Computed values

- HfGeSeTe3 (space group Cmc21, No. 36): r2SCAN+D3(BJ) unit cell volume (24 atoms) 690.0 Å³, volume per atom 28.75 Å³
- RhPt2Al2 (space group P-3m1): DFT (PBEsol) unit cell volume (5 atoms) 74.56 Å³
- YCoC (space group P42/mmc, No. 131): r2SCAN meta-GGA unit cell volume (6 atoms) 91.62 Å³, volume per atom 15.27 Å³
- Sc2O2Te (space group I4/mmm, No. 139): DFT (PBE) unit cell volume (Z = 2) 164.2 Å³, volume per atom 16.42 Å³
- LuRh3C (space group Pm-3m, No. 221): r2SCAN+rVV10 unit cell volume 69.20 Å³, number of atoms in the cell 5
- Mg2Sb2O7 (space group C2/m, No. 12): SevenNet-0 (machine-learned potential) unit cell volume 314.0 Å³, number of formula units Z 2
- GdI3 (space group R-3): r2SCAN+rVV10 unit cell volume (hexagonal axes) 1032 Å³, number of formula units Z 6
- Ta2Nb2Mo3Pt (space group Pmmm): r2SCAN meta-GGA unit cell volume 133.2 Å³, number of atoms in the cell 8, volume per atom 16.65 Å³
- HfCo2 (space group Fd-3m): DFT (PBEsol) unit cell volume (Z = 8) 309.0 Å³
- RhPdCuGa (space group F-43m, No. 216): DFT (PBEsol) unit cell volume 210.4 Å³, number of formula units Z 4
- Ba2STe (space group R3m): r2SCAN meta-GGA unit cell volume (hexagonal axes) 610.0 Å³, number of formula units Z 3, volume per atom 50.84 Å³
- WMnIr2 (space group I4/mmm, No. 139): r2SCAN meta-GGA unit cell volume 114.2 Å³, number of atoms in the cell 8, volume per atom 14.27 Å³
- RbAlF4 (space group I4/mcm): r2SCAN meta-GGA unit cell volume (Z = 4) 328.6 Å³, volume per atom 13.69 Å³
- FePd (space group R-3m, No. 166): EAM (force field) unit cell volume (hexagonal axes) 79.70 Å³, number of atoms in the cell 6
- PtPdGeSi (space group P21/m, No. 11): MACE-MPA-0 (machine-learned potential) unit cell volume (Z = 2) 126.3 Å³
- Y3FeCu (space group P63/m, No. 176): DFT (PBEsol) unit cell volume 220.1 Å³, number of atoms in the cell 10
- La7Sn3N2 (space group Cmmm, No. 65): r2SCAN meta-GGA unit cell volume 662.4 Å³, number of atoms in the cell 24, volume per atom 27.60 Å³
- Li4(O2)F3 (space group P-6m2, No. 187): r2SCAN meta-GGA unit cell volume (Z = 1) 74.52 Å³, volume per atom 8.280 Å³
- Ca2HfO4 (space group I4/mmm, No. 139): MACE-MPA-0 (machine-learned potential) unit cell volume 201.5 Å³, number of atoms in the cell 14
- Li7Zn (space group P-6m2): PET-OMAD-S (machine-learned potential) unit cell volume (Z = 1) 140.8 Å³
- TiGaPt10P2 (space group I4/mmm, No. 139): PET-MAD-S 1.6 (machine-learned potential) unit cell volume 425.2 Å³, number of formula units Z 2
- Ca3SnS4 (space group P4/mmm): r2SCAN meta-GGA unit cell volume 188.6 Å³, number of atoms in the cell 8
- ZnHg3SSeTe2 (space group Cm, No. 8): Stillinger-Weber (force field) unit cell volume 456.4 Å³, number of formula units Z 2
- Rb4Cd4O2SeS3 (space group P1, No. 1): DFT (PBEsol) unit cell volume 353.0 Å³, number of formula units Z 1
- wurtzite-derived Zn2SbN3 (space group Cmc21, No. 36): HSEsol unit cell volume 302.4 Å³, number of formula units Z 4
- Cd2SSe (space group R-3m, No. 166): DFT (PBEsol) unit cell volume (hexagonal axes) 504.9 Å³, number of atoms in the cell 24, volume per atom 21.04 Å³
- CeCuHf2N4 (space group Cmcm, No. 63): DFT (PBEsol) unit cell volume (Z = 4) 383.0 Å³
- Y2CoTiO6 (space group R-3, No. 148): DFT (PBEsol) unit cell volume (hexagonal axes, 30 atoms) 332.2 Å³, volume per atom 11.07 Å³
- BiSbBr6 (space group C2): DFT-LDA unit cell volume (Z = 2) 508.1 Å³, volume per atom 31.76 Å³
- double perovskite NiMn2ReO6: r2SCAN+U unit cell volume (Z = 2) 210.0 Å³
- Ga3BN4 (space group P-43m, No. 215): HSE06 hybrid DFT unit cell volume 78.07 Å³, number of formula units Z 1
- omega-Zr (space group P6/mmm, No. 191): MS2 unit cell volume (3 atoms) 68.39 Å³, volume per atom 22.80 Å³